crystal  symmetry  theory  result
MgSi2C2  P63/mmc  HSE06  unit cell volume (Z = 2) 111.9 Å³; volume per atom 11.19 Å³
rhombohedral LiBiO3  R-3c  PBEsol  unit cell volume (hexagonal axes, 30 atoms) 359.8 Å³; volume per atom 11.99 Å³
ScInGaN3  Imm2  optB88-vdW  unit cell volume (12 atoms) 171.2 Å³; volume per atom 14.27 Å³
tetragonal BaCdW2O8  I-4  PBEsol  unit cell volume (24 atoms) 347.3 Å³; volume per atom 14.47 Å³